Computed values

Sc2MgGa9 [P4/mmm]; r2SCAN; C11: 115 GPa; C12: 57.4 GPa; C13: 50.1 GPa; C33: 118 GPa; C44: 15.3 GPa; C66: 25.6 GPa